r2SCAN+rVV10 predicts that ordered Rb$_{0.5}$Li$_{0.5}$YSe$_{2}$ (R$\bar{3}$m) has a unit cell volume (hexagonal axes) of 633.6 Å³ and a number of atoms in the cell of 24.